{"compound": "monoclinic Ag4Au5Pd", "space_group": "#10", "method": "PBEsol", "Debye characteristic temperature from elastic data [K]": 204.9}